HSE06 gives Au3O2 (R-3m, no. 166) a calculated E_gap of 0.0 eV. r²SCAN+rVV10 shifted to the HSE06 gap predicts that (H3O)C2O2Cl3·5H2O (P-1, no. 2) has a 589 nm refractive index along an indicatrix axis inclined at 14° to b of 1.54, a n at 589 nm along the indicatrix axis 21° from the crystallographic c axis of 1.56 and a n(589 nm) at 14° from the a axis of 1.62. r2SCAN gives BaIrSn (C2/m) a Drude plasma energy ħΩ_p of 2.40 eV, an rms band velocity at the Fermi level of 3.96 ×10⁵ m/s, a figure of merit ρ_0λ of 37.5 ×10⁻¹⁶ Ω m², a smallest intraband plasma frequency of 1.11 eV, a maximum Drude plasma frequency of 3.63 eV and a resistivity × MFP along the best axis of 17.9 ×10⁻¹⁶ Ω m². r²SCAN+SOC predicts that HfZrCTe (P-3m1, no. 164) (remark: doubtful: it includes the strain energy of another functional's geometry) has a formation energy from the elements of -1.0 eV atom⁻¹. r2SCAN gives Sc2TeS (P6_3/mmc, no. 194) a volume-normalized absorption cross section of a small nanosphere in water (400–700 nm) of 26 μm²/μm³ and a volume-normalized absorption cross section of a small nanosphere in water (700–1350 nm) of 8.1 μm²/μm³. r2SCAN gives Ba5Ca4 (I4/mmm) a DOS at E_F of 1.10 per eV per atom. r²SCAN + spin-orbit coupling gives Cd2SeS (P3m1, no. 156) an intrinsic carrier density at 600 K of 2.2e+14 per cm³ and an intrinsic carrier density at 900 K of 2e+16 per cm³. r2SCAN predicts that Cu4Se5S (Pmmn) has a bulk modulus B_0 of 72 GPa. SevenNet-0 (machine-learned potential) predicts that Sr3Al2SnO9 (P-3m1, no. 164) has a formation energy from the elements of -2.5 eV atom⁻¹. r²SCAN+U predicts that SrCuO2 (Cmcm, no. 63) has a magnetization M of 0.0 μ_B/atom. PET-OMat-S (machine-learned potential) predicts that W5RuNi2 (P-4m2, no. 115) has a cell volume per atom of 15 Å³ per atom. r2SCAN gives BaZnV2O7 (P2_1/c, no. 14) an RMS atomic displacement (Ba, a axis, 298 K) of 0.136 Å, a square root of the b-axis mean-square displacement of Ba at 298 K of 0.095 Å, a root-mean-square displacement of barium along the c axis at 298 K of 0.110 Å, an RMS atomic displacement (Zn, a axis, 298 K) of 0.103 Å, a square root of the b-axis mean-square displacement of Zn at 298 K of 0.112 Å and a root-mean-square displacement of zinc along the c axis at 298 K of 0.105 Å. r2SCAN gives non-crystalline copper-niobium (72 at.% Cu and 28 at.% Nb) (remark: a learned potential made the glass; the alloy has partly unmixed) a material density of 8.75 g/cm3. HSE06 predicts that an As monovacancy (V_As) in TaRuAs (F-43m, no. 216) has an E(+/0) - E_VBM of 0.78 eV, an E_CBM - E(+/0) of 0.55 eV, an E(0/−) - E_VBM of 0.88 eV, an E_CBM - E(0/−) of 0.45 eV, an E(−/2−) - E_VBM of 1.05 eV and an E_CBM - E(−/2−) of 0.28 eV. r2SCAN gives FePd2 (I4/mmm) a cell volume per atom of 14 Å³ per atom. r²SCAN+U gives MgV5O12 (P1, no. 1) an electron DOS effective mass of 2.5 m₀, an effective conduction band density of states (300 K) of 1e+20 per cm³, a splitting between the lowest CB and the next like-spin CB of 0.02 eV, an energy distance to the bottom of the conduction band of opposite spin of 0.19 eV, a hole effective mass of 7.6 m₀ and a valence band DOS mass of 5.8 m₀.